Q: What does r2SCAN give for Zr₂TiRh₂In₃ (Amm2)?
A: The bare intraband plasma frequency ħω_p is 3.19 eV, the lowest of the three principal unscreened plasma energies is 2.22 eV, the position of the lowest plasmon resonance is 13.53 eV, the plasmonic quality factor −ε1/ε2 at 633 nm is 0.09, the solar absorptance of an opaque sample is 41 % and the T_vis of a 10 nm film is 21 %.

Task: estimate the r2SCAN result for Y₂NiAu₃ (Pmm2).
Answer: bare intraband plasma frequency ħω_p 4.82 eV, lowest of the three principal unscreened plasma energies 4.31 eV, position of the lowest plasmon resonance 11.53 eV, plasmonic quality factor −ε1/ε2 at 633 nm 0.41, solar absorptance of an opaque sample 40 % and T_vis of a 10 nm film 35 %

Task: estimate the r2SCAN result for CrRh₄Ir (Cmmm).
Answer: bare intraband plasma frequency ħω_p 6.76 eV, lowest of the three principal unscreened plasma energies 5.95 eV, position of the lowest plasmon resonance 9.32 eV, plasmonic quality factor −ε1/ε2 at 633 nm 0.56, solar absorptance of an opaque sample 24 % and T_vis of a 10 nm film 10 %

Q: What does r2SCAN give for FeGe (Pnma)?
A: The bare intraband plasma frequency ħω_p is 4.20 eV, the lowest of the three principal unscreened plasma energies is 3.46 eV, the position of the lowest plasmon resonance is 19.11 eV, the solar absorptance of an opaque sample is 44 %, the T_vis of a 10 nm film is 25 % and the bandwidth of hyperbolic dispersion is 0.00 eV.

Task: estimate the r2SCAN result for Ta₃V₃C (Fd3̄m).
Answer: bare intraband plasma frequency ħω_p 1.78 eV, position of the lowest plasmon resonance 21.56 eV, solar absorptance of an opaque sample 40 %, T_vis of a 10 nm film 15 % and average interband dielectric loss factor ε″ over the 800–2500 nm band 49

Q: What does r²SCAN+rVV10 give for LaIrSb₂ (Cmmm)?
A: The bare intraband plasma frequency ħω_p is 2.61 eV, the lowest of the three principal unscreened plasma energies is 1.83 eV, the position of the lowest plasmon resonance is 15.32 eV, the solar absorptance of an opaque sample is 51 %, the T_vis of a 10 nm film is 24 % and the bandwidth of hyperbolic dispersion is 0.00 eV.

Q: What does r2SCAN give for VCo₅Ga₂ (I4/mmm)?
A: The bare intraband plasma frequency ħω_p is 3.38 eV, the lowest of the three principal unscreened plasma energies is 2.44 eV, the position of the lowest plasmon resonance is 16.45 eV, the solar absorptance of an opaque sample is 41 %, the T_vis of a 10 nm film is 15 % and the bandwidth of hyperbolic dispersion is 0.00 eV.

Q: What does r2SCAN give for HfCoPt2 (I4/mmm)?
A: The bare intraband plasma frequency ħω_p is 4.62 eV, the lowest of the three principal unscreened plasma energies is 4.13 eV, the position of the lowest plasmon resonance is 14.43 eV, the solar absorptance of an opaque sample is 47 %, the T_vis of a 10 nm film is 20 % and the bandwidth of hyperbolic dispersion is 0.00 eV.

Q: What does r2SCAN give for Zr₄IrZn₃ (Pmmm)?
A: The bare intraband plasma frequency ħω_p is 3.16 eV, the lowest of the three principal unscreened plasma energies is 2.66 eV, the position of the lowest plasmon resonance is 15.07 eV, the plasmonic quality factor −ε1/ε2 at 633 nm is 0.05, the solar absorptance of an opaque sample is 42 % and the T_vis of a 10 nm film is 21 %.

Q: What does r2SCAN give for Fe₃GaAl (R3̄m)?
A: The bare intraband plasma frequency ħω_p is 3.86 eV, the lowest of the three principal unscreened plasma energies is 3.31 eV, the position of the lowest plasmon resonance is 16.54 eV, the plasmonic quality factor −ε1/ε2 at 633 nm is 0.16, the solar absorptance of an opaque sample is 40 % and the T_vis of a 10 nm film is 22 %.

Task: estimate the r2SCAN result for V₄W₄Cr (I4/mmm).
Answer: bare intraband plasma frequency ħω_p 6.30 eV, lowest of the three principal unscreened plasma energies 6.03 eV, position of the lowest plasmon resonance 15.78 eV, plasmonic quality factor −ε1/ε2 at 633 nm 0.01, solar absorptance of an opaque sample 35 % and T_vis of a 10 nm film 16 %

Task: estimate the r2SCAN result for Ir₃Ga₄ (R3̄m).
Answer: bare intraband plasma frequency ħω_p 5.33 eV, lowest of the three principal unscreened plasma energies 3.90 eV, position of the lowest plasmon resonance 20.43 eV, solar absorptance of an opaque sample 42 %, T_vis of a 10 nm film 27 % and bandwidth of hyperbolic dispersion 0.00 eV

Q: What does r2SCAN give for Pd₃Ag₂Zn (Cmmm)?
A: The bare intraband plasma frequency ħω_p is 5.77 eV, the lowest of the three principal unscreened plasma energies is 5.51 eV, the plasmonic quality factor −ε1/ε2 at 633 nm is 0.39, the solar absorptance of an opaque sample is 36 %, the T_vis of a 10 nm film is 27 % and the bandwidth of hyperbolic dispersion is 0.00 eV.

Q: What does r2SCAN give for Mg₂RhSn₂ (C2/m)?
A: The bare intraband plasma frequency ħω_p is 4.77 eV, the lowest of the three principal unscreened plasma energies is 3.51 eV, the position of the lowest plasmon resonance is 14.03 eV, the plasmonic quality factor −ε1/ε2 at 633 nm is 0.07, the solar absorptance of an opaque sample is 38 % and the T_vis of a 10 nm film is 27 %.

Q: What does r2SCAN give for Pd2PtGa8 (C2/m)?
A: The bare intraband plasma frequency ħω_p is 4.87 eV, the lowest of the three principal unscreened plasma energies is 3.83 eV, the position of the lowest plasmon resonance is 14.93 eV, the plasmonic quality factor −ε1/ε2 at 633 nm is 0.44, the solar absorptance of an opaque sample is 32 % and the T_vis of a 10 nm film is 17 %.

Q: What does r2SCAN give for NbZn₇ (Fm3̄m)?
A: The bare intraband plasma frequency ħω_p is 5.10 eV, the position of the lowest plasmon resonance is 13.50 eV, the solar absorptance of an opaque sample is 43 %, the T_vis of a 10 nm film is 27 % and the average interband dielectric loss factor ε″ over the 800–2500 nm band is 29.

Task: estimate the r2SCAN result for YMg₂Cu₂ (P2₁/m).
Answer: bare intraband plasma frequency ħω_p 4.02 eV, lowest of the three principal unscreened plasma energies 3.60 eV, position of the lowest plasmon resonance 12.07 eV, plasmonic quality factor −ε1/ε2 at 633 nm 0.53, solar absorptance of an opaque sample 36 % and T_vis of a 10 nm film 30 %

Task: estimate the r2SCAN result for Ti₆GaSn (Pm3̄).
Answer: bare intraband plasma frequency ħω_p 2.82 eV, position of the lowest plasmon resonance 16.63 eV, solar absorptance of an opaque sample 43 %, T_vis of a 10 nm film 20 % and average interband dielectric loss factor ε″ over the 800–2500 nm band 34

Task: estimate the r2SCAN result for LaAl₆ (P4/nbm).
Answer: bare intraband plasma frequency ħω_p 4.10 eV, lowest of the three principal unscreened plasma energies 2.33 eV, position of the lowest plasmon resonance 13.93 eV, plasmonic quality factor −ε1/ε2 at 633 nm 0.05, solar absorptance of an opaque sample 32 % and T_vis of a 10 nm film 11 %

Task: estimate the r2SCAN result for Hf2PdGa2 (P4/mbm).
Answer: bare intraband plasma frequency ħω_p 2.81 eV, lowest of the three principal unscreened plasma energies 2.39 eV, position of the lowest plasmon resonance 15.00 eV, solar absorptance of an opaque sample 49 %, T_vis of a 10 nm film 22 % and bandwidth of hyperbolic dispersion 0.00 eV

Q: What does r2SCAN give for Mg₅Ag₂Ga₅ (C2/m)?
A: The bare intraband plasma frequency ħω_p is 6.28 eV, the lowest of the three principal unscreened plasma energies is 5.69 eV, the position of the lowest plasmon resonance is 12.33 eV, the plasmonic quality factor −ε1/ε2 at 633 nm is 0.54, the solar absorptance of an opaque sample is 24 % and the T_vis of a 10 nm film is 15 %.

Task: estimate the r2SCAN result for Nb₁₄RuIr (Cmmm).
Answer: bare intraband plasma frequency ħω_p 6.06 eV, lowest of the three principal unscreened plasma energies 5.23 eV, position of the lowest plasmon resonance 11.27 eV, plasmonic quality factor −ε1/ε2 at 633 nm 0.35, solar absorptance of an opaque sample 31 % and T_vis of a 10 nm film 16 %

Task: estimate the r²SCAN+rVV10 result for In₂Sn₂Bi₃ (Cmmm).
Answer: bare intraband plasma frequency ħω_p 7.87 eV, lowest of the three principal unscreened plasma energies 7.64 eV, position of the lowest plasmon resonance 12.84 eV, plasmonic quality factor −ε1/ε2 at 633 nm 1.9, solar absorptance of an opaque sample 14 % and T_vis of a 10 nm film 17 %

Task: estimate the r2SCAN result for MgTiCoNi (F4̄3m).
Answer: bare intraband plasma frequency ħω_p 3.90 eV, position of the lowest plasmon resonance 15.08 eV, solar absorptance of an opaque sample 45 %, T_vis of a 10 nm film 20 % and average interband dielectric loss factor ε″ over the 800–2500 nm band 22

Q: What does r2SCAN give for Nb₅Bi₄ (I4/m)?
A: The bare intraband plasma frequency ħω_p is 2.52 eV, the position of the lowest plasmon resonance is 18.21 eV, the solar absorptance of an opaque sample is 45 %, the T_vis of a 10 nm film is 24 %, the bandwidth of hyperbolic dispersion is 0.00 eV and the average interband dielectric loss factor ε″ over the 800–2500 nm band is 37.

Task: estimate the r2SCAN result for Sr₂Au₃Al₄Sb (P4̄m2).
Answer: bare intraband plasma frequency ħω_p 4.26 eV, lowest of the three principal unscreened plasma energies 2.50 eV, position of the lowest plasmon resonance 12.62 eV, plasmonic quality factor −ε1/ε2 at 633 nm 0.18, solar absorptance of an opaque sample 37 % and T_vis of a 10 nm film 28 %

Task: estimate the r2SCAN result for MnNi₃ (Pmmn).
Answer: bare intraband plasma frequency ħω_p 5.23 eV, lowest of the three principal unscreened plasma energies 5.05 eV, plasmonic quality factor −ε1/ε2 at 633 nm 0.26, solar absorptance of an opaque sample 37 %, T_vis of a 10 nm film 22 % and bandwidth of hyperbolic dispersion 0.00 eV

Task: estimate the r2SCAN result for Sc₃RhO (Cmcm).
Answer: bare intraband plasma frequency ħω_p 2.43 eV, lowest of the three principal unscreened plasma energies 1.90 eV, position of the lowest plasmon resonance 8.66 eV, plasmonic quality factor −ε1/ε2 at 633 nm 0.17, solar absorptance of an opaque sample 49 % and T_vis of a 10 nm film 42 %

Q: What does r²SCAN+rVV10 give for Ba2AuGaN (P21/m)?
A: The bare intraband plasma frequency ħω_p is 2.67 eV, the lowest of the three principal unscreened plasma energies is 1.26 eV, the position of the lowest plasmon resonance is 9.04 eV, the solar absorptance of an opaque sample is 59 %, the T_vis of a 10 nm film is 56 % and the bandwidth of hyperbolic dispersion is 0.00 eV.

Task: estimate the r2SCAN result for HfPd2Zn (I4/mmm).
Answer: bare intraband plasma frequency ħω_p 2.47 eV, lowest of the three principal unscreened plasma energies 2.27 eV, position of the lowest plasmon resonance 13.04 eV, solar absorptance of an opaque sample 47 %, T_vis of a 10 nm film 22 % and bandwidth of hyperbolic dispersion 0.00 eV

Q: What does r2SCAN give for Pd₃ZnSb (P2₁/m)?
A: The bare intraband plasma frequency ħω_p is 5.45 eV, the lowest of the three principal unscreened plasma energies is 4.20 eV, the position of the lowest plasmon resonance is 13.85 eV, the plasmonic quality factor −ε1/ε2 at 633 nm is 0.22, the solar absorptance of an opaque sample is 38 % and the T_vis of a 10 nm film is 32 %.

Task: estimate the r2SCAN result for CuInGa3 (P21/m).
Answer: bare intraband plasma frequency ħω_p 7.14 eV, lowest of the three principal unscreened plasma energies 5.91 eV, position of the lowest plasmon resonance 13.37 eV, plasmonic quality factor −ε1/ε2 at 633 nm 1.3, solar absorptance of an opaque sample 16 % and T_vis of a 10 nm film 10 %